{"compound": "LaNbPO", "space_group": "P4/nmm", "system": "(100) face, 6.0 Å film", "method": "PBEsol+DMFT", "electronic heat capacity coefficient γ [mJ/(mol K²)]": 10.308}
{"compound": "MgNi", "space_group": "P6₃/mmc", "method": "r²SCAN", "energy above hull [meV/atom]": 47, "cohesive energy [eV/atom]": 3.28, "states at Fermi level [per eV per atom]": 0.64, "unenhanced Sommerfeld coefficient [mJ/(mol K²)]": 3.04, "density [g/cm³]": 4.83}
{"compound": "Ba₂Au₃Zn₅", "space_group": "Ibam", "method": "r²SCAN", "energy above hull [meV/atom]": 31, "cohesive energy [eV/atom]": 2.63, "states at Fermi level [per eV per atom]": 0.49, "unenhanced Sommerfeld coefficient [mJ/(mol K²)]": 11.5, "density [g/cm³]": 8.83, "formation energy with spin-orbit coupling [eV/atom]": -0.471}
{"compound": "TaV2SnS8", "space_group": "P2/m", "method": "PBEsol+DMFT", "electronic heat capacity coefficient γ [mJ/(mol K²)]": 72.68}
{"compound": "Zr₄Ti₄Si₃Ge", "space_group": "I4mm", "method": "PBEsol+DMFT", "electronic heat capacity coefficient γ [mJ/(mol K²)]": 33.13}
{"compound": "Sr₃TcO₆", "space_group": "P2₁/c", "method": "r²SCAN", "energy above hull [meV/atom]": 24, "cohesive energy [eV/atom]": 5.44, "states at Fermi level [per eV per atom]": 0.20, "unenhanced Sommerfeld coefficient [mJ/(mol K²)]": 4.6, "density [g/cm³]": 5.20}
{"compound": "La₂RhAgC", "space_group": "P4/mmm", "method": "r²SCAN", "energy above hull [meV/atom]": 87, "cohesive energy [eV/atom]": 5.18, "states at Fermi level [per eV per atom]": 0.38, "unenhanced Sommerfeld coefficient [mJ/(mol K²)]": 4.55, "density [g/cm³]": 7.42}
{"compound": "Ag₆Zn₂Ga₃", "space_group": "R-3m", "method": "r²SCAN", "energy above hull [meV/atom]": 56, "cohesive energy [eV/atom]": 2.58, "states at Fermi level [per eV per atom]": 0.27, "unenhanced Sommerfeld coefficient [mJ/(mol K²)]": 7.0, "density [g/cm³]": 8.98}